According to HSE06+BSE, magnesium zinc oxide (Mg3ZnO4) (space group No. 221) ((001) plane strained biaxially by +2%, remaining dimensions unchanged) has a BSE refractive index at 589 nm of 1.894.
When HfO2 (phase not stated) at ambient pressure is measured, the refractive index is 2.08 (at 600 nm, 298 K). At the HSE06+BSE level, tetragonal hafnium dioxide (7.5 GPa) shows a BSE refractive index at 589 nm of 2.304.
At the HSE06+BSE level, NaCdIrH6 (space group F-43m) (at 7.5 GPa) shows a BSE refractive index at 589 nm of 2.430.
In experiments on GeO2 (quartz, P3121), the refractive index is 1.735. According to HSE06+BSE, pyrite-type germanium oxide has a BSE refractive index at 589 nm of 2.219.
According to HSE06+BSE, Mg2SiGeO6 (space group No. 12) (1:1 superlattice) has a BSE refractive index at 589 nm of 1.938.